Computed values

GGA-PBEsol gives rhombohedral CdGeIn₂O₆ [R-3] an E_f of -1.52 eV atom⁻¹.
r²SCAN gives monoclinic K₆O₇Ti₂ [P2₁/c] a d_NN(Ti–O) of 1.79 Å and a d_NN(K–O) of 2.64 Å.
r²SCAN predicts that ZrTeO5 [C2/c] has an average self-force constant of Zr of 339 N/m, an average self-force constant of Te of 766 N/m and an average self-force constant of O of 250 N/m.
r²SCAN+rVV10 gives trigonal ordered Hg₀.₅Cd₀.₅Se [P3m1] (at a temperature of 300 K) a 50% quantile of the κ_L-weighted phonon frequency distribution of 36 cm-1 and a 90% quantile of the κ_L-weighted phonon frequency distribution of 95 cm-1.
r²SCAN+rVV10 gives tetragonal Co₃CuSc₄ [P4/mmm] a mass per unit volume of 5.54 g/cm3, an energy above the convex hull of competing phases of -1 meV per atom, a cohesive energy E_c of 4.79 eV atom⁻¹ and a density of states at the Fermi energy of 0.45 per eV per atom.
PET-OMAD-S (machine-learned potential) gives the (001) face of tetragonal Pt₂Ru [I4/mmm] (t_film = 17.5 Å) a surface energy γ of 1.76 J/m².
r²SCAN+rVV10 gives melt-quenched amorphous Sn₀.₅₆Zn₀.₂₃In₀.₂₁O₁.₆₆ (remark: a learned potential made the glass) a dens. of 6.42 g/cm3.
r²SCAN+rVV10 with HSE06 band edges predicts that an O-site vacancy in monoclinic O₂Te [C2/c] has a no-phonon line energy for electron trapping by the defect in charge state +2 of 2.16 eV, an E_rel (e⁻ capture at q = +2) of 1.08 eV, an average vibrational quantum for electron capture by a centre of charge +2 of 27 meV, a lower bound to the Huang-Rhys S factor for electron capture at a centre in charge state +2 of 39.7, a classical energy barrier to non-radiative electron capture by the defect in charge state +2 of 0.27 eV and an emission peak energy for radiative electron capture in charge state +2 of 1.09 eV.
r²SCAN predicts that the (0001) face of rhombohedral F₃Nb₂O₃ [R-3m] (terminated by half a plane of F, with Nb beneath) has a mean in-plane tensile surface stress of -0.9 N/m.
r²SCAN+rVV10 gives monoclinic F₂O₅Sb₄ [P2₁/c] (remark: has imaginary modes; without LO-TO splitting) a top zone-centre optical mode of 882 cm-1.
r²SCAN gives La2FeGa3 [P63/mmc] an atomic volume of 21.0 Å^3/atom.
r²SCAN gives trigonal GaSi₅ [P-3m1] an atomic volume of 20.1 Å^3/atom.
r²SCAN predicts that trigonal Ni₂RhSb₆ [P-31m] has an interband part of Im ε(ω) at a photon energy of 3 eV of 19 and an interband part of Im ε(ω) at a photon energy of 5 eV of 6.7.
r²SCAN+rVV10 gives monoclinic In₃₁NbS₁₆Sn₁₆ [P2] an atomic volume of 30.4 Å^3/atom.
r²SCAN+rVV10 predicts that rhombohedral Br₂GeY₂ [R-3m] has a modulus of rigidity of 18.1 GPa, an elastic modulus of 45.1 GPa, a Poisson's ratio σ of 0.25, a mass per unit volume of 4.75 g/cm3, a bulk modulus of 26.2 GPa and a universal anisotropy index A^U of 2.3.
r²SCAN predicts that tetragonal N₁₁Si₆Y₃ [P4bm] has a r²SCAN energy gap without spin-orbit interaction of 3.50 eV.
GGA-PBEsol predicts that a N dopant on an O site (site 1 of 4) in monoclinic CrLaO₄ [P2₁/c] (1/16 substitution) has a near-Fermi-level density of states (DOS, window half-width ≈ 0.4 eV) of 0.366 states/eV per atom, a spin polarisation near the Fermi level of 87.09 %, a total magnetization of the cell of 3 Bohr magnetons and a maximum spin magnetic moment on a single atom of 0.753 Bohr magnetons.
r²SCAN+rVV10 predicts that orthorhombic Te₂Y₃Zn [Immm] has a L* (CIELAB colour) of 66, a colour parameter a* of 1, a colour coordinate b* of 6 and a C* (CIELAB color) of 6.
r²SCAN+U predicts that triclinic Fe₅O₂₄P₆V [P1] has a convex hull distance ΔE_hull of 26 meV per atom and a mass per unit volume of 3.47 g/cm3.
HSE06 + spin-orbit coupling predicts that p-type transport in low clinoenstatite MgO₃Si (remark: The holes are so heavy that they may hop rather than move in bands, which the calculation assumes) has a largest ratio of power factor to scattering time at 300 K of 6.0 ×10¹⁰ W/(m K² s), a largest ratio of power factor to scattering time at 600 K of 9.0 ×10¹⁰ W/(m K² s) and a largest ratio of power factor to scattering time at 900 K of 9.1 ×10¹⁰ W/(m K² s).
r²SCAN predicts that monoclinic BiO₃Sr [C2/c] has a C11 of 181 GPa, a C12 of 78.5 GPa, a C13 of 99.3 GPa, a C22 of 175 GPa, a C23 of 80.3 GPa and a C33 of 185 GPa.
r²SCAN predicts that trigonal Rb₂S₄ScY [P-3m1] has an atomic volume of 25.9 Å^3/atom.
r²SCAN+rVV10 gives monoclinic Ca₄Cl₈Hg [C2/m] a d_NN(Ca–Cl) of 2.71 Å and a d_NN(Hg–Cl) of 3.73 Å.
r²SCAN gives hexagonal Ca₂IrRh₃ [P6₃/mmc] an average Bader volume of Ca of 12.4 Å^3, an average Bader volume of Rh of 19.5 Å^3 and an average Bader volume of Ir of 22.1 Å^3.
AM05 predicts that cubic BiLaNi [F-43m] (remark: doubtful) has an average high-frequency dielectric constant of 23.60 and an isotropically averaged refractive index n(λ → ∞) of 4.858.
r²SCAN predicts that tetragonal GeMo [P4/nmm] has a wavenumber of the lowest-lying optical phonon at the Brillouin zone centre (negative if imaginary) of 163.8 cm-1, a phonon resistivity ρ_ph perpendicular to c at T = 300 K of 17.03 μΩ-cm, a ρ_ph(300 K) along c of 26.20 μΩ-cm, an e-ph coupling constant of 0.209 and a mean free path of electrons at 300 K of 12.20 nm.
r²SCAN+U gives tetragonal O₅Sr₂Ti₂ [P4/mmm] a magnetic moment of 0.00 μB per atom.
HSE gives the H interstitial next to substitutional B in Ge-I (remark: at or just beyond a band edge in HSE06) a trap level E_t − E_v (0/2-) of 0.75 eV and a trap depth E_c − E_t (0/2-) of -0.01 eV.
an optimally tuned hybrid (PBE-based, with a spin-orbit correction) gives tetragonal AgBHg₂S₄ [I-4] a calculated optimally tuned hybrid-functional separation between the lowest direct gap and the fundamental gap of 0.00 eV.
r²SCAN+rVV10 predicts that K4CuAgSb2 [C2/m] has a B/G of 2.14, a longitudinal sound velocity of 3.06 km s⁻¹, a transverse wave speed c_T of 1.64 km s⁻¹, a mean sound velocity v_m of 1.83 km s⁻¹, a θ_D of 171 K and a κ_min of 0.35 W/m-K.
r²SCAN+rVV10 predicts that Re(0001) on Mo-ended SrMoO3(001) (cubic perovskite structure) has an interfacial work of separation of 2.97 J/m², a work of adhesion (capped at twice the metal surface energy) of 2.97 J/m², a contact angle of 94 ° and a vertical distance across the interface of 2.01 Å.
r²SCAN predicts that monoclinic ordered Sc₀.₂₅Al₀.₇₅N [Cm] has a C11 of 296 GPa, a C12 of 121 GPa, a C13 of 120 GPa, a C22 of 340 GPa, a C23 of 125 GPa and a C33 of 330 GPa.